Calculated properties

Task: estimate the GGA-PBEsol result for Co5Ag3 (space group Cmmm) (remark: another spin order may be lower).
Answer: net magnetic moment 8.35 μB/formula unit

Q: What does r²SCAN give for TiTa11WSi3B14 (space group Pmmn, orthorhombic)?
A: The total magnetic moment is 0.00 μB per formula unit.

Q: What does GGA-PBEsol give for L10 NiFe (space group P4/mmm)?
A: The total spin moment is 3.29 μB/formula unit.

Task: estimate the GGA-PBEsol result for WHfVO6 (space group P2, monoclinic) (remark: another spin order may be lower).
Answer: total magnetic moment 0.89 μB per formula unit

Task: estimate the r²SCAN+rVV10 result for Rb2Cu3AlS4 (space group Ibam, orthorhombic).
Answer: net moment per formula unit 0.00 μB

Task: estimate the r²SCAN result for NiIr3Si2 (space group P21/m, monoclinic).
Answer: net magnetic moment 0.00 μB/formula unit

Q: What does GGA-PBE give for MgCuO2 (space group Cm, monoclinic) (remark: another spin order may be lower)?
A: The total spin moment is 0.87 μB/formula unit.

Task: estimate the GGA-PBEsol result for Fe3CoNi (space group P4mm, tetragonal) (remark: another spin order may be lower).
Answer: net moment per formula unit 8.73 μB

Q: What does r²SCAN+rVV10 give for GeMoO5 (space group P21/c, monoclinic)?
A: The magnetic moment per formula unit is 0.00 μB.

Q: What does r²SCAN+rVV10 give for MgZn4Te5 (space group I-4m2, tetragonal)?
A: The magnetic moment per formula unit is 0.00 μB.

Task: estimate the r²SCAN result for NaHf2RuO7 (space group Cmcm).
Answer: total magnetic moment per formula unit 0.00 μB

Q: What does r²SCAN+rVV10 give for NaSi2O4(OH) (space group P21, monoclinic)?
A: The magnetic moment is 0.00 μB/formula unit.

Task: estimate the r²SCAN+rVV10 result for Ca6As2Se3 (space group C2/m, monoclinic).
Answer: net magnetisation per formula unit 0.00 μB

Task: estimate the GGA-PBEsol result for Fe2Pt (space group P-3m1, trigonal) (remark: another spin order may be lower).
Answer: total magnetic moment per formula unit 6.03 μB

Q: What does r²SCAN+rVV10 give for Zr2RhCu (space group Fm-3m)?
A: The total magnetic moment per formula unit is 0.00 μB.

Q: What does r²SCAN give for Mn4NiBi4 (space group P4/mcc, tetragonal)?
A: The magnetic moment per formula unit is 0.00 μB.

Task: estimate the HSE result for LiMgFeO3 (space group Imm2, orthorhombic).
Answer: magnetic moment 0.00 μB per formula unit

Q: What does GGA-PBE give for NaLi3Cl4 (space group P-43m)?
A: The total spin moment per formula unit is 0.00 μB.

Task: estimate the rVV10 result for Ca2Pd2CoNiP4 (space group C222, orthorhombic) (remark: another spin order may be lower).
Answer: net magnetic moment 1.05 μB per formula unit

Q: What does r²SCAN+rVV10 give for Bi8Mo7Se14S12 (space group P1, triclinic)?
A: The total magnetic moment is 0.00 μB per formula unit.

Task: estimate the r²SCAN+rVV10 result for Li6RhBr8 (space group I4/mmm, tetragonal) (remark: the magnetic order is undecided).
Answer: magnetic moment 1.00 μB per formula unit

Task: estimate the r²SCAN+D4 result for MoSb2O6 (space group Fmm2, orthorhombic).
Answer: net moment per formula unit 0.00 μB

Q: What does r²SCAN give for LiNiGaF6 (space group P-31c, trigonal) (remark: another spin order may be lower)?
A: The net moment is 2.00 μB/formula unit.

Task: estimate the r²SCAN result for Fe2CoRh (space group Fm-3m, cubic).
Answer: total spin moment per formula unit 9.11 μB

Task: estimate the r²SCAN+rVV10 result for HgZn4Cl6 (space group P2221, orthorhombic).
Answer: total spin moment 0.00 μB/formula unit

Task: estimate the r²SCAN+rVV10 result for zircon-type YAsO4 (space group I41/amd, tetragonal).
Answer: total magnetic moment 0.00 μB per formula unit

Q: What does HSE03 give for Sr2TiMnO6 (space group P4/mmm, tetragonal) (remark: not the ground state)?
A: The net moment per formula unit is 3.0 μB.

Task: estimate the r²SCAN+rVV10 result for SrSn2Se5 (space group Pccn, orthorhombic).
Answer: total spin moment 0.00 μB per formula unit

Q: What does HSEsol give for YbP (space group Fm-3m, cubic)?
A: The magnetic moment is 0.8 μB per formula unit.

Task: estimate the GGA-PBEsol result for TiV2AlB4 (space group P63/mmc, hexagonal).
Answer: net magnetisation per formula unit 0.00 μB

Q: What does SOGGA give for MnFe5Ni2 (space group P4/mmm, tetragonal) (remark: another spin order may be lower)?
A: The total spin moment per formula unit is 16.81 μB.

Q: What does r²SCAN give for Cs2TaVO6 (space group P21, monoclinic)?
A: The net moment is 0.00 μB/formula unit.